Calculated properties

## Zr2CoAl3 in R-3m
DFT (r2SCAN) results
mean Zr Bader volume: 16.2 Å^3
mean Co Bader volume: 20.6 Å^3
mean Al Bader volume: 15.7 Å^3

## C13H9N5O2 in P-1
r2SCAN+rVV10 results
E_above_hull: 373 meV/atom
cohesion energy: 5.17 eV per atom
ρ_calc: 1.61 g cm⁻³

## (1-10)-oriented SrRuF6 surface in P-1, outermost layer F, subsurface F and F, from the bulk band edges
DFT (r2SCAN) results
surface ionization energy: 7.11 eV

## orthorhombic CaH2 (100) covered by body-centered tetragonal In (110)
r2SCAN+rVV10 results
minimum interfacial distance: 1.99 Å
potential step due to the interface dipole: 0.384 eV

## Ba2RhPdGa6 in R-3m
DFT (r2SCAN) results
interband imaginary permittivity ε″ at 3 eV: 13
interband imaginary permittivity ε″ at 5 eV: 5.9

## Ag3CrCl7 in Cm
hybrid DFT (HSE06) results
max abs(m) in Cr atomic spheres: 2.74 μB
max abs(m) in Ag atomic spheres: 0.22 μB
max abs(m) in Cl atomic spheres: 0.16 μB

## (101)-oriented LaRu2Ge2 surface in I4/mmm, outermost layer half a layer of La, subsurface Ru
DFT (r2SCAN) results
displacement of surface lanthanum atoms away from the middle of the slab: -0.32 Å

## TaP in I4_1md, -0.8% isotropic strain within the (001) plane
vdW-DF2 results
lowest zone-center optical phonon frequency (negative if imaginary): 126.7 cm-1

## Ag2CdSiTe2Se2 in C2, V(Cd) center, in the growth regime where the defect forms most readily
r2SCAN+rVV10 with HSE06 band edges results
formation energy for E_F in the middle of the band gap: 0.82 eV

## MgCo2SbO6 in R3
r2SCAN+U results
Curie point: 47 K
mean-field ordering temperature: 57 K
asymptotic Curie temperature: 57 K
energy span of the magnon dispersion: 22 meV
spin wave stiffness D: 60 meV Å²
exchange stiffness A: 0.70 pJ/m

## Ba2ZrTiN4 in P4mm
DFT (r2SCAN) results
maximum longitudinal piezoelectric modulus e: 0.95 C m⁻²
maximum d_33 over all directions: 12.9 pC/N
max. shear d coefficient: 13.5 pC/N
magnitude of the hydrostatic piezoelectric coefficient d_h: 3.4 pC/N
maximum longitudinal piezoelectric voltage coefficient g_33*: 63.3 mV m/N
highest thickness coupling coefficient k_t²: 3.7 %

## MgAu7Ga2Bi2 in C2/m
DFT (r2SCAN) results
interband imaginary permittivity ε″ at 3 eV: 6.8
interband imaginary permittivity ε″ at 5 eV: 4.6

## In2TiO5 in Pnma, absolute temperature 600 K
DFT (r2SCAN) results
frequency at which the normalised accumulated lattice thermal conductivity reaches 50%: 60 cm-1
frequency at which the normalised accumulated lattice thermal conductivity reaches 90%: 362 cm-1

## NbWS3Te in P3m1
r2SCAN+D3(BJ) results
remark: without LO-TO splitting
highest phonon wavenumber at q = 0 (without LO–TO splitting): 397 cm-1

## WAlO4 in Cmmm, -3% uniaxial strain along [001]
DFT (LDA) results
calculated band gap: 0.00 eV

## SrTaON2 in C2/m
DFT (r2SCAN) results
shear modulus of elasticity: 49.0 GPa
elastic modulus (E): 130 GPa
Poisson's ratio: 0.33
ρ_calc: 6.52 g cm⁻³
bulk modulus: 122 GPa
A_U: 0.50

## NaBiIn2Br6 in P21/c
r2SCAN+rVV10 results
average Bader charge of Na: 0.88 e
average Bader charge of Bi: 1.53 e
average Bader charge of In: 0.75 e
average Bader charge of Br: -0.65 e

## CuIn5Se4S4 in P-42m
r2SCAN and r2SCAN+rVV10 results
static dielectric constant: 11.6

## cubic GaSb (110)/tetragonal Ba2OTe (001) heterointerface
r2SCAN+rVV10 with HSE06 band edges results
VBM of the film relative to the substrate: 0.975 eV
CBM of the film relative to the substrate: -0.826 eV

## La3Pd2Cu9 in Immm
DFT (r2SCAN) results
reflectance at 450 nm: 49 %
reflectance at 550 nm: 51 %
reflectance at 633 nm: 55 %
reflectance at 650 nm: 56 %

## LaBrI2 in Cmcm, 2D form, 2L
rMS-RPBEl results
surface ionization energy: 6.23 eV

## La6GeSb2S3 in C2/m
r2SCAN+rVV10 results
mean La Bader volume: 23.6 Å^3
mean Ge Bader volume: 36.5 Å^3
mean Sb Bader volume: 41.2 Å^3
mean S Bader volume: 30.5 Å^3

## Ti2Fe3Al in P4/mmm
DFT (r2SCAN) results
real dielectric function ε_1(633 nm): 16
imaginary relative permittivity (2nk) at 633 nm: 27

## Ta5VFe4 in P4/mmm
DFT (r2SCAN) results
average Bader charge of Ta: 0.61 e
average Bader charge of V: 0.32 e
average Bader charge of Fe: -0.84 e

## cubic LiI (111)/rhombohedral InGaZnO4 (11-20) heterointerface
r2SCAN+rVV10 with HSE06 band edges results
VBM of the film relative to the substrate: 0.619 eV
CBM of the film relative to the substrate: 2.60 eV

## GeSi5 in Imm2
GFN1-xTB (tight binding) results
calculated band gap: 0.43 eV

## V2PdC in P6_3/mmc
DFT (r2SCAN) results
3d-projected electron count per V site in the occupied bands: 3.8
centre of gravity of the occupied V 3d states with respect to the Fermi energy: -2.62 eV
4d-projected electron count per Pd site in the occupied bands: 9.2
centre of gravity of the occupied Pd 4d states with respect to the Fermi energy: -3.42 eV
2p-projected electron count per C site in the occupied bands: 3.3
centre of gravity of the occupied C 2p states with respect to the Fermi energy: -4.72 eV

## Zr2FeIn in P4/mmm
hybrid DFT (HSE06) results
remark: doubtful: it relaxed to a cell whose proportions differ from the given one's by over 8%
lowest zone-center optical phonon frequency (negative if imaginary): -258.6 cm-1

## Sc3Rh2Zn in P4/mmm
DFT (r2SCAN) results
mean Sc Bader volume: 10.8 Å^3
mean Rh Bader volume: 24.1 Å^3
mean Zn Bader volume: 22.6 Å^3

## In2Sn2O5 in C2/m
r2SCAN+rVV10 results
net magnetization: 0.00 μB per atom

## cubic Y2O3 in Ia-3, Hf on Y's site next to a vacancy of O
DFT (r2SCAN) results
(3+/2+) triple donor level above the valence band: 2.10 eV
(2+/1+) double donor level above the valence band: 3.10 eV
(1+/0) donor level above the valence band: 4.23 eV
acceptor ionization energy (0/1-): 4.62 eV
(1-/2-) double acceptor level above the valence band: 4.68 eV

## Nb3WB4 in Pm
DFT (r2SCAN) results
Drude plasma frequency: 5.18 eV
rms band velocity at the Fermi level: 6.46 ×10⁵ m/s
ρ_0λ product: 12.7 ×10⁻¹⁶ Ω m²
min. plasma freq.: 4.45 eV
max. plasma freq.: 5.95 eV
resistivity–mean free path product along the best axis: 10.1 ×10⁻¹⁶ Ω m²